CsAmS2 (R-3m); r2SCAN+rVV10; Am 6d projected DOS at the Fermi level (states/eV per Am atom): 0.041; Am 5f projected DOS at the Fermi level (states/eV per Am atom): 1.74; S 3p projected DOS at the Fermi level (states/eV per S atom): 0.24
V2Ga3 (P4/m); r²SCAN; DOS(EF): 0.45 per eV per atom